Computed values

When Bi₃FeMo₂O₁₂ (C2/c) is calculated with PBE+U (remark: in its own antiferromagnetic order), the net moment is 0.00 μB/atom.
We ran r²SCAN on Mn₂Pt₈Zn (C2/m) and found that its net moment is 0.00 μB/atom.
We ran r²SCAN on Ba₃Ru₂O₇ (I4/mmm) and found that its net moment is 0.34 μB/atom.
We ran r²SCAN on Sc₈AgGa₂ (C2/m) and found that its net moment is 0.00 μB/atom.